Simulation summary

At the r2SCAN+rVV10 level, a-Sn–Al–O (27.3 at.% Sn, 7.3 at.% Al and 65.5 at.% O) (remark: a learned potential made the glass) shows a Cahill-Pohl minimum thermal conductivity at 300 K of 1.0 W/(m K), a Cahill-Pohl minimum thermal conductivity at high temperature of 1.2 W/(m K), a longitudinal speed of sound of 5.47 km/s and a transverse speed of sound of 2.84 km/s.
At the hybrid DFT (HSE06) level, Mg3 Mn2 Y4 Zn3 (I4/mmm, no. 139) shows a density of states within about 0.4 eV of the Fermi level of 0.459 states/eV per atom, a spin polarisation near the Fermi level of -22.49 % and a largest spin moment on one atom of 4.571 μB.
According to DFT (r2SCAN), Ga1 Mg8 Pd2 (Cm, no. 8) has a mean Bader basin volume (Mg) of 7.9 Å³, a mean Bader basin volume (Pd) of 50.6 Å³ and a mean Bader basin volume (Ga) of 47.4 Å³.
According to r2SCAN+D3(BJ), Pt1 Se2 Te2 Zr1 (P3m1, no. 156) (-0.75% [112̄0] uniaxial strain) has a volume of 25.6 Å³ per atom.
At the r2SCAN+rVV10 shifted to the HSE06 gap level, C₁₈H₁₆CoN₆O₂S₂ (P1̄, no. 2) shows an onset of direct absorption at 1 per μm of 3.53 eV, a calculated onset above band gap of 0.52 eV, a direct absorption at 589 nm of 0.00 per μm and an efficiency of an ideal solar cell 0.5 μm thick by direct absorption of 1.4 %.
According to r2SCAN+rVV10, Br4 Ga1 Na1 Zn1 (P2₁/m, no. 11) has an electron mass (at 3° from c) of 0.41 m_e, an electron mass (along b) of 0.65 m_e and an electron mass (at 3° from the normal to the bc plane) of 1.4 m_e.
At the DFT (r2SCAN) level, Al3 Ru4 Si1 (P4/mmm, no. 123) shows a mean Bader basin volume (Ru) of 19.9 Å³, a mean Bader basin volume (Al) of 4.9 Å³ and a mean Bader basin volume (Si) of 9.7 Å³.
At the DFT (r2SCAN) level, C1 Ge3 Si2 Sn2 (Amm2, no. 38) (at 4 GPa) shows a volume of 20.5 Å³ per atom.
According to DFT (r2SCAN), Al6 Ru1 Si2 (P6̄2m, no. 189) (in the unit cell of RuGa₂Al₆) (remark: doubtful) has a density of states within about 0.2 eV of the Fermi level of 0.370 states/eV per atom.
According to DFT (r2SCAN), Ag2 As1 Sb1 Se4 (Imma, no. 74) has a sunlight absorbed by an opaque piece of 41 %, a daylight through a 10 nm film of 8 %, a width of hyperbolic range of 0.00 eV and a mean interband ε2 from 800 to 2500 nm of 10.
At the r2SCAN shifted to the HSE06 gap level, Br3 O10 Pr5 Te2 (C2/m, no. 12) shows a refractive index at 589 nm (at 25° from c) of 2.00, a refractive index at 589 nm (along b) of 2.06 and a refractive index at 589 nm (at 22° from a) of 2.09.
According to r2SCAN+rVV10, Ba2 H1 P1 (P2₁/c, no. 14) has a field gradient Vzz (P) of 1.21 ×10²¹ V/m², a field gradient's asymmetry (P) of 0.35, a field gradient Vzz (H) of -0.079 ×10²¹ V/m², a field gradient's asymmetry (H) of 0.70, a quadrupole coupling size (H) of 0.0055 MHz and a highest NQR line (H) of 0.005 MHz.
At the DFT (r2SCAN) level, SrAuSn (C2/m) shows a states at the Fermi level per eV per atom of its element (Sr 4d) of 0.39, a states at the Fermi level per eV per atom of its element (Au 5d) of 0.079, a states at the Fermi level per eV per atom of its element (Sn 5s) of 0.033 and a states at the Fermi level per eV per atom of its element (Sn 5p) of 0.54.
At the r2SCAN+U+rVV10 level, F11 Fe1 O4 Sb2 (P1, no. 1) shows a largest atomic moment of 3.82 μB, a magnetisation of 0.00 T and a lead of parallel spins over the best other order of -4 meV per magnetic atom.
According to r2SCAN+U, ZnNiF6 (R-3) has an elastic constant (C11) of 82.5 GPa, an elastic constant (C12) of 4.5 GPa, an elastic constant (C13) of 43.6 GPa, an elastic constant (C33) of 123 GPa, an elastic constant (C44) of 54.9 GPa and an elastic constant (C14) of -21.6 GPa.
At the MACE-MPA-0 (machine-learned potential) level, Au1 Ca1 Cd1 Ge2 (I4̄m2, no. 119) (remark: without LO-TO splitting) shows a top optical phonon of 239 cm⁻¹.